Computed values

r2SCAN meta-GGA predicts that tetragonal SrPd2Ge2 (space group I4/mmm) has a plasma energy of 5.5 eV, a root mean square Fermi speed of 0.65 ×10⁶ m/s, a states of both spins at Fermi level of 0.53 per eV per atom, an electron phonon coupling lambda of 0.76, a transport electron phonon coupling of 0.82 and a phonon energy below which half of the transport coupling lies of 7.8 meV.

r2SCAN meta-GGA predicts that hexagonal Ca2ZrIr3 (space group P63/mmc) has a plasma energy (a) of 3.7 eV and a plasma energy (c) of 3.9 eV.

GGA-PBEsol predicts that orthorhombic ZrTi4N6 (space group Cmcm) has a plasma energy (a) of 4.1 eV, a plasma energy (b) of 3.3 eV and a plasma energy (c) of 1.9 eV.

r2SCAN meta-GGA gives SrGe2 (space group P-3m1) a plasma energy of 1.6 eV, a root mean square Fermi speed of 0.51 ×10⁶ m/s, a coupling weighted logarithmic mean phonon energy of 13 meV, a coupling weighted root mean square phonon energy of 17 meV, a lambda times mean square phonon energy of 45 meV² and a phonon energy below which half of lambda lies of 15 meV.

r2SCAN meta-GGA predicts that CaCu4P2 (space group P42/mnm) has a plasma energy of 3.1 eV, a root mean square Fermi speed of 0.56 ×10⁶ m/s, a states of both spins at Fermi level of 0.17 per eV per atom, an electron phonon coupling lambda of 0.13, a transport electron phonon coupling of 0.15 and a phonon energy below which half of the transport coupling lies of 19 meV.

r2SCAN meta-GGA gives orthorhombic Sc3GeS2 (space group Immm) a plasma energy of 4.1 eV, a root mean square Fermi speed of 0.66 ×10⁶ m/s, a states of both spins at Fermi level of 0.29 per eV per atom, an electron phonon coupling lambda of 0.24, a transport electron phonon coupling of 0.30 and a phonon energy below which half of the transport coupling lies of 27 meV.

r2SCAN meta-GGA predicts that rhombohedral La8AsSe3S4 (space group R-3m) has a plasma energy of 3.3 eV, a root mean square Fermi speed of 0.50 ×10⁶ m/s, a coupling weighted logarithmic mean phonon energy of 14 meV, a coupling weighted root mean square phonon energy of 16 meV, a lambda times mean square phonon energy of 85 meV² and a phonon energy below which half of lambda lies of 12 meV.

r2SCAN meta-GGA predicts that tetragonal Hf3Te2 (space group I4/mmm) has a plasma energy of 3.0 eV, a root mean square Fermi speed of 0.49 ×10⁶ m/s, a states of both spins at Fermi level of 0.36 per eV per atom, an electron phonon coupling lambda of 0.37, a transport electron phonon coupling of 0.48 and a phonon energy below which half of the transport coupling lies of 7.9 meV.

PBEsol with spin–orbit coupling gives TiIrGa (space group P-62m) a plasma energy (a) of 1.6 eV and a plasma energy (c) of 1.4 eV.

r2SCAN meta-GGA predicts that monoclinic Sc2Zr2N3 (space group C2/m) has a plasma energy of 3.0 eV, a root mean square Fermi speed of 0.40 ×10⁶ m/s, a states of both spins at Fermi level of 0.30 per eV per atom, an electron phonon coupling lambda of 0.32, a transport electron phonon coupling of 0.32 and a phonon energy below which half of the transport coupling lies of 31 meV.

r2SCAN meta-GGA predicts that BaPt2Ga4 (space group Immm) has a plasma energy of 5.1 eV, a root mean square Fermi speed of 0.76 ×10⁶ m/s, a states of both spins at Fermi level of 0.33 per eV per atom, an electron phonon coupling lambda of 0.39, a transport electron phonon coupling of 0.39 and a phonon energy below which half of the transport coupling lies of 12 meV.

r2SCAN meta-GGA predicts that orthorhombic Nb4Mo3Ru (space group Pmmm) has a plasma energy of 6.0 eV, a root mean square Fermi speed of 0.66 ×10⁶ m/s, a coupling weighted logarithmic mean phonon energy of 22 meV, a coupling weighted root mean square phonon energy of 24 meV, a lambda times mean square phonon energy of 170 meV² and a phonon energy below which half of lambda lies of 24 meV.

r2SCAN meta-GGA gives LaRuRhGa2 (space group I-4m2) a plasma energy of 2.5 eV, a root mean square Fermi speed of 0.34 ×10⁶ m/s, a states of both spins at Fermi level of 0.38 per eV per atom, an electron phonon coupling lambda of 0.33, a transport electron phonon coupling of 0.32 and a phonon energy below which half of the transport coupling lies of 10 meV.

r2SCAN meta-GGA gives tetragonal YRu2Al2B (space group P4/mmm) a plasma energy of 3.9 eV, a root mean square Fermi speed of 0.47 ×10⁶ m/s, a states of both spins at Fermi level of 0.42 per eV per atom, an electron phonon coupling lambda of 0.38, a transport electron phonon coupling of 0.39 and a phonon energy below which half of the transport coupling lies of 16 meV.

PBEsol with spin–orbit coupling predicts that tetragonal Ta3W (space group P4/mmm) has a plasma energy of 8.1 eV, a root mean square Fermi speed of 0.63 ×10⁶ m/s, a coupling weighted logarithmic mean phonon energy of 14 meV, a coupling weighted root mean square phonon energy of 16 meV, a lambda times mean square phonon energy of 160 meV² and a phonon energy below which half of lambda lies of 15 meV.

r2SCAN meta-GGA predicts that orthorhombic Zr2TaNbGe2 (space group Immm) has a plasma energy of 4.3 eV, a root mean square Fermi speed of 0.56 ×10⁶ m/s, a coupling weighted logarithmic mean phonon energy of 17 meV, a coupling weighted root mean square phonon energy of 20 meV, a lambda times mean square phonon energy of 130 meV² and a phonon energy below which half of lambda lies of 18 meV.

r2SCAN meta-GGA predicts that hexagonal Ti2Ge (space group P-62m) has a plasma energy of 2.7 eV, a root mean square Fermi speed of 0.29 ×10⁶ m/s, a coupling weighted logarithmic mean phonon energy of 24 meV, a coupling weighted root mean square phonon energy of 27 meV, a lambda times mean square phonon energy of 170 meV² and a phonon energy below which half of lambda lies of 27 meV.

r2SCAN meta-GGA gives tetragonal Hf3Si2 (space group P4/mbm) a plasma energy of 3.6 eV, a root mean square Fermi speed of 0.36 ×10⁶ m/s, a states of both spins at Fermi level of 0.66 per eV per atom, an electron phonon coupling lambda of 0.40, a transport electron phonon coupling of 0.42 and a phonon energy below which half of the transport coupling lies of 16 meV.

PBEsol with spin–orbit coupling gives hexagonal HfTa2 (space group P63/mmc) a plasma energy (a) of 3.2 eV and a plasma energy (c) of 2.4 eV.

Measurements on TiN (Fm-3m) find a plasma energy of 7 eV. r2SCAN meta-GGA predicts that TiN has a plasma energy of 7.9 eV, a root mean square Fermi speed of 0.74 ×10⁶ m/s, a coupling weighted logarithmic mean phonon energy of 34 meV, a coupling weighted root mean square phonon energy of 41 meV, a lambda times mean square phonon energy of 1300 meV² and a phonon energy below which half of lambda lies of 29 meV.